First-principles data

formula & symmetry & system & method & result & experimental value \\
\hline
rhombohedral Co$_4$Cu$_3$O$_7$ & R3m, No. 160 & - & DFT (r2SCAN) & crystallographic density D$_x$ 6.40 g/cm³; decomposition energy ΔE$_d$ (compound minus competing phases) 49 meV atom⁻¹; atomization energy per atom 4.69 eV atom⁻¹ & - \\
rhombohedral rubidium metaborate & R$\bar{3}$c, No. 167 & - & DFT (r2SCAN) & crystallographic density D$_x$ 3.30 g/cm³; decomposition energy ΔE$_d$ (compound minus competing phases) -51 meV atom⁻¹; atomization energy per atom 5.60 eV atom⁻¹ & - \\
hexagonal TiTa & P$\bar{6}$m2, No. 187 & periodic 3/3 multilayer & DFT (r2SCAN) & crystallographic density D$_x$ 10.61 g/cm³; average nearest-neighbor distance 2.895 Å; cell parameter a 2.912 Å; cell parameter along the c axis 14.63 Å; average nearest-neighbor distance around Ti (CN = 12) 2.909 Å; average nearest-neighbor distance around Ta (CN = 12) 2.965 Å & - \\
monoclinic ZnCd$_2$MgSe$_4$ & Cm, No. 8 & - & hybrid DFT (HSE06) & crystallographic density D$_x$ 4.873 g/cm³; average nearest-neighbor distance 2.547 Å; cell parameter a 15.66 Å; b 4.230 Å; cell parameter along the c axis 7.337 Å; lattice parameter β (conventional cell) 117.9 degrees & - \\
cubic actinium phosphide & Fm$\bar{3}$m, No. 225 & - & DFT (r2SCAN) & crystallographic density D$_x$ 6.81 g/cm³; decomposition energy ΔE$_d$ (compound minus competing phases) -247 meV atom⁻¹; atomization energy per atom 5.21 eV atom⁻¹ & - \\
orthorhombic PbRb$_2$Te$_2$ & Ibam, No. 72 & - & DFT (r2SCAN) & crystallographic density D$_x$ 4.46 g/cm³; decomposition energy ΔE$_d$ (compound minus competing phases) 22 meV atom⁻¹; atomization energy per atom 2.70 eV atom⁻¹ & - \\
rhombohedral magnesium telluride & R$\bar{3}$m, No. 166 & - & r2SCAN+rVV10 & crystallographic density D$_x$ 4.85 g/cm³; atomization energy per atom 3.16 eV atom⁻¹ & MgTe (phase not stated): density = 3.86 g/cm³, cohesive energy = 2.86 eV per atom (heats of formation) \\
layered antiperovskite Li$_7$O$_2$Br$_3$ & I4/mmm, No. 139 & - & DFT (r2SCAN) & crystallographic density D$_x$ 3.18 g/cm³; decomposition energy ΔE$_d$ (compound minus competing phases) 23 meV atom⁻¹; atomization energy per atom 3.57 eV atom⁻¹ & - \\